## Al9CuSc2 in P4/mmm
r²SCAN results
unit cell volume: 195.8 Å³
number of atoms in the cell: 12